Computed values

tetragonal zirconium vanadium germanide (ZrVGe) [I4/mmm, #139] by MACE-MPA-0 (machine-learned potential) -> unit cell volume (Z = 4) 205.9 Å³, volume per atom 17.16 Å³
orthorhombic NbV<sub>5</sub> intermetallic [Cmmm, #65] by PET-OMAD-S (machine-learned potential) -> unit cell volume 164.9 Å³, number of formula units Z 2
orthorhombic MgZnHF<sub>3</sub> [Cmcm, #63] by GGA-PBEsol -> unit cell volume (Z = 4) 258.6 Å³
trigonal tantalum tungsten vanadium carbide (Ta<sub>2</sub>WV<sub>2</sub>C<sub>5</sub>) [P3m1, #156] by PET-OMat-S (machine-learned potential) -> unit cell volume (10 atoms) 104.5 Å³
monoclinic Na<sub>4</sub>GaI<sub>3</sub>Cl<sub>2</sub> [Cm, #8] by PET-MAD-S 1.6 (machine-learned potential) -> unit cell volume 590.2 Å³, number of formula units Z 2
monoclinic tin rhenium selenide (SnReSe<sub>4</sub>) [P2/m, #10] by rev-vdW-DF2 -> unit cell volume 139.4 Å³, number of formula units Z 1
tetragonal mercury zinc sulfide (Hg<sub>3</sub>Zn<sub>4</sub>S<sub>7</sub>) [I-4m2, #119] by r2SCAN meta-GGA -> unit cell volume (Z = 2) 619.3 Å³
HfZr3 [Pmm2] by r2SCAN meta-GGA -> unit cell volume 92.88 Å³, number of formula units Z 1
CuAgP4 [P21] by r2SCAN meta-GGA -> unit cell volume 208.7 Å³, number of formula units Z 2
orthorhombic In<sub>2</sub>BSb<sub>2</sub>As [Imm2, #44] by GGA-PBEsol -> unit cell volume (12 atoms) 312.5 Å³, volume per atom 26.04 Å³
orthorhombic calcium palladium germanide (Ca<sub>3</sub>Pd<sub>4</sub>Ge<sub>4</sub>) [Immm, #71] by GGA-PBEsol -> unit cell volume (22 atoms) 407.2 Å³
hexagonal titanium nitride (TiN) [P6<sub>3</sub>/mmc, #194] by GGA-PBEsol -> unit cell volume (Z = 2) 38.51 Å³
monoclinic Zr<sub>2</sub>HgI<sub>2</sub>Br<sub>2</sub> [C2/m, #12] by PET-OMAD-S (machine-learned potential) -> unit cell volume 445.2 Å³, number of atoms in the cell 14, volume per atom 31.80 Å³
rhombohedral indium aluminum chromium oxide (In<sub>2</sub>AlCrO<sub>6</sub>) [R3, #146] by r2SCAN+U -> unit cell volume (hexagonal axes) 317.7 Å³, number of atoms in the cell 30
monoclinic Y<sub>3</sub>P<sub>2</sub>Se [C2/m, #12] by r2SCAN meta-GGA -> unit cell volume 557.3 Å³, number of formula units Z 4
tetragonal Hf<sub>3</sub>Co<sub>2</sub>Zn intermetallic [P4/mmm, #123] by r2SCAN meta-GGA -> unit cell volume 99.18 Å³, number of formula units Z 1, volume per atom 16.53 Å³